Task: estimate the LAK result for euclase (BeAlSiO4(OH)).
Answer: energy of formation -2.77 eV per atom
In the lab, BeAlSiO4(OH) (P21/c) shows a formation enthalpy of -2533 kJ/mol, or -2.9169 eV/atom (euclase, 298 K).

Task: estimate the PBEsol result for tetragonal Au1 La1 Y4 [P4/mmm, tetragonal].
Answer: lowest optical phonon at the zone centre (negative if imaginary) 49.05 cm⁻¹, resistivity from phonons at 300 K (in the basal plane) 67.19 μΩ cm, resistivity from phonons at 300 K (along c) 96.89 μΩ cm, electron-phonon coupling constant λ 0.663 and electrons' mean free path at 300 K 1.955 nm

Task: estimate the HSE06 result for orthorhombic Te1 Ti1 [Pnma, orthorhombic].
Answer: theoretical band gap 0.15 eV

Q: What does PBEsol give for monoclinic Co1 Ir3 Ru3 [Cm, monoclinic] (parallel (FM) spin order)?
A: The lattice constant a is 4.626 Å, the lattice constant b is 2.671 Å, the lattice constant c is 15.16 Å, the density is 16.73 g/cm³ and the mean distance to the nearest neighbour is 2.619 Å.

Task: estimate the HSE06 result for tetragonal Cd1 Te1 [I4/m, tetragonal].
Answer: theoretical band gap 1.64 eV
Experiment gives Cd1 Te1 (phase not stated) a band gap of 1.5 eV (bulk crystal).

Task: estimate the r²SCAN result for BaSr(SeO4)2 [R-3].
Answer: electron Frohlich coupling 3.93, electron polaron binding 140 meV, electron polaron mass 1.4 m_e, hole Frohlich coupling 9.78 and mean longitudinal polar phonon 34 meV

Q: What does r²SCAN give for hexagonal Pd1 Si3 [P6_3/mmc, hexagonal]?
A: The energy of formation is 0.06 eV per atom.

Task: estimate the r²SCAN result for monoclinic As1 S2 Sb1 Y4 [P2/m, monoclinic].
Answer: plasma frequency 3.92 eV, rms Fermi velocity 6.50 ×10⁵ m/s, resistivity times mean free path 21.8 ×10⁻¹⁶ Ω m², lowest plasma frequency 3.78 eV, highest plasma frequency 4.18 eV and resistivity times mean free path along best axis 19.6 ×10⁻¹⁶ Ω m²

Q: What does r²SCAN+rVV10 with HSE06 band edges give for Pnma PtSi(100) on Pnma Sr2Si(010) (remark: this method failed a lab check: a barrier's change between two metals on one substrate)?
A: The electron barrier is 0.0177 eV and the hole barrier is 0.774 eV.

Task: estimate the PBEsol result for tetragonal Cu1 Hf1 Rh1 Si2 [I-4m2, tetragonal].
Answer: volume 14.3 Å³ per atom

Task: estimate the r²SCAN+U result for rhombohedral Ba1 Co3 H2 O10 V2 [R-3m, rhombohedral].
Answer: gap slope with pressure -27.1 meV/GPa, theoretical gap slope with log volume 2.61 eV, log moment slope with log volume 0.08 and hydrostatic bulk modulus 96.0 GPa

Q: What does r²SCAN give for cubic Co3 Ge1 [Pm-3m, cubic]?
A: The unscreened plasma energy of free electrons is 6.00 eV, the lowest plasmon is 18.59 eV, the plasmonic quality −ε1/ε2 at 633 nm is 0.27, the sunlight absorbed by an opaque piece is 37 %, the daylight through a 10 nm film is 25 % and the mean interband ε2 from 800 to 2500 nm is 27.

Q: What does r²SCAN give for monoclinic Au2 Ba2 Pd1 Sr2 [C2/m, monoclinic] (remark: metallic, and in good metals electrons carry most of the heat)?
A: The bulk over shear modulus is 2.74, the longitudinal sound speed is 2.54 km/s, the transverse sound speed is 1.26 km/s, the mean sound speed is 1.41 km/s, the Debye temperature is 127 K and the minimum lattice thermal conductivity is 0.26 W/(m K).

Task: estimate the r²SCAN+rVV10 result for monoclinic Hf1 Rb2 Se6 U2 [C2/m, monoclinic].
Answer: energy above hull 17 meV/atom, cohesive energy 4.91 eV/atom, density 6.08 g/cm³ and formation energy with spin-orbit coupling -1.569 eV/atom

Q: What does r²SCAN give for orthorhombic Mn1 Zn3 [Pnma, orthorhombic]?
A: The shear modulus is 45 GPa and the Young's modulus is 117 GPa.

Task: estimate the r²SCAN with HSE06 band edges result for a F antisite on the S site (F_S) in tetragonal Ag1 Ba1 F1 S1 [P4/nmm, tetragonal] (remark: further charges may be stable).
Answer: emission width at 300 K (hole capture at charge -1) 0.44 eV

Q: What does r²SCAN give for CaLaPtAu [F-43m]?
A: The energy of formation is -0.97 eV per atom.

Task: estimate the HSE06 result for triclinic Al5 As5 Sc1 Se1 [P1, triclinic].
Answer: density of states within about 0.4 eV of the Fermi level 0.132 states/eV per atom

Q: What does r²SCAN+U give for orthorhombic Cr2Mo3O12?
A: The theoretical least direct gap is 2.96 eV.

Q: What does HSE06 give for BaCu(CO3)2 [P-1]?
A: The sizes of the largest moments within atomic spheres (Cu) is 0.76 μB.

Task: estimate the r²SCAN result for tetragonal Ca1 O6 Ta2 [P4_2/mnm, tetragonal].
Answer: vibrational free energy (50 K) 67 meV/atom, vibrational free energy (100 K) 65 meV/atom, vibrational free energy (200 K) 55 meV/atom, vibrational free energy (298 K) 38 meV/atom, vibrational free energy (600 K) -49 meV/atom and vibrational free energy (1000 K) -221 meV/atom

Q: What does r²SCAN+rVV10 with HSE06 band edges give for F substituting for Se (F_Se) in trigonal In1 Se3 Si1 [P-31m, trigonal] (under the most favorable growth conditions for the defect)?
A: The formation energy with Fermi level at valence band top (charge +1) is -0.16 eV and the formation energy with Fermi level at valence band top (charge -1) is 2.80 eV.

Q: What does r²SCAN give for PdAu4Ag3 [I4/mmm] (+2.4% biaxial strain in the (001) plane)?
A: The volume is 17.2 Å³ per atom.

Task: estimate the r²SCAN+rVV10 result for CuAlOSe [P4/nmm] (at 0.5 GPa).
Answer: density of states within about 0.2 eV of the Fermi level 0.199 states/eV per atom